Computed values

DyRh3Si2 (space group P6/mmm)
functional: r²SCAN
bare intraband plasma frequency ħω_p: 5.05 eV
minimum Drude plasma frequency over polarization directions: 2.84 eV
lowest plasmon energy: 19.17 eV
absorptance averaged over the solar spectrum in the opaque limit: 38 %
VLT (10 nm film): 27 %
spectral extent of optical hyperbolicity: 0.00 eV